Formula & Symmetry & System & Method & Remark & Result \\
\hline
CaMgSe$_{2}$ & R$\bar{3}$m & F-for-Se substitution (FSe) & HSE06 & further charges may be stable & transition level above valence band (+1/-1) 3.07 eV; transition level below conduction band (+1/-1) 0.29 eV \\
YMgInS$_{4}$ & Imma & Y vacancy (VY) & r²SCAN with HSE06 band edges & further charges may be stable & transition level above valence band (+3/+1) 0.36 eV; transition level below conduction band (+3/+1) 1.35 eV; transition level above valence band (+1/-1) 1.09 eV; transition level below conduction band (+1/-1) 0.63 eV \\
CsOH·2H$_{2}$O & Pca2$_{1}$ & interstitial Cs ($\mathrm{Cs_{i}}$) & HSE06 & - & transition level above valence band (+1/0) 6.34 eV; transition level below conduction band (+1/0) 0.09 eV \\
zinc blende GeSi & F$\bar{4}$3m & Mg-for-Si substitution (MgSi) & r²SCAN with HSE06 band edges & - & transition level above valence band (0/-1) 0.24 eV; transition level below conduction band (0/-1) 0.86 eV; transition level above valence band (-1/-2) 0.56 eV; transition level below conduction band (-1/-2) 0.54 eV \\
strontium gallate & P2$_{1}$/c & interstitial Ga ($\mathrm{Ga_{i}}$) & HSE06 & - & transition level above valence band (+3/+1) 3.01 eV; transition level below conduction band (+3/+1) 1.92 eV \\
C$_{12}$H$_{12}$Br$_{2}$CdN$_{2}$O$_{2}$ & P$\bar{1}$ & S-for-O substitution (SO) & r²SCAN+rVV10 with HSE06 band edges & - & transition level above valence band (+2/0) 0.00 eV; transition level below conduction band (+2/0) 3.48 eV \\
orthorhombic silver thiogallate & - & S-on-Ga antisite (SGa) & HSE06 & further charges may be stable & transition level above valence band (+1/0) 0.50 eV; transition level below conduction band (+1/0) 1.88 eV; transition level above valence band (0/-1) 1.01 eV; transition level below conduction band (0/-1) 1.37 eV; transition level above valence band (-1/-3) 2.35 eV; transition level below conduction band (-1/-3) 0.03 eV \\
Fr3Lu(PO4)2 & P-3m1 & interstitial H & HSE06 & - & transition level above valence band (+1/-1) 4.37 eV; transition level below conduction band (+1/-1) 1.71 eV \\
α-quartz SiO2 & P3221 & As on Si's site next to interstitial F & r2SCAN & the host may rearrange around As_Si–F_i(-2) & transition level above valence band (0/-2) 4.62 eV \\
Sr2GaTaO6 & I4/m & N on O's site, site 4e at 0 0 0.25 & HSE06 & - & transition level above valence band (+3/+2) 0.53 eV; transition level below conduction band (+3/+2) 5.14 eV; transition level above valence band (+2/0) 1.57 eV; transition level below conduction band (+2/0) 4.09 eV; transition level above valence band (0/-1) 1.74 eV; transition level below conduction band (0/-1) 3.92 eV \\
In$_{2}$SeS$_{2}$ & P$\bar{3}$m1 & Se vacancy (VSe) & r²SCAN+rVV10 with HSE06 band edges & further charges may be stable; By its imaginary polar vibration the perfect crystal would distort at 0 K, and these numbers are for the undistorted form & transition level above valence band (+2/+1) 1.05 eV; transition level below conduction band (+2/+1) 0.00 eV; transition level above valence band (+1/0) 1.05 eV; transition level below conduction band (+1/0) 0.00 eV \\
AgCdInSe$_{3}$ & Cm & Cd-on-Ag antisite (CdAg) & r²SCAN+rVV10 with HSE06 band edges & - & transition level above valence band (+1/0) 0.73 eV; transition level below conduction band (+1/0) 0.01 eV \\